Simulation summary

Crystal  Space group  Case  Functional  Volume [Å3/atom]
Ta2Pb2CGe3  Pmm2  -  PBEsol  24.1
Ag$_{2}$TlNbO$_{4}$  #121  -  LDA  15.4
RbSmCdCl$_{6}$  #163  -  r2SCAN+rVV10  32.0
AgAl$_{4}$  #166  uniaxial [1$\bar{1}$00] strain of -1.2%  PBEsol  16.2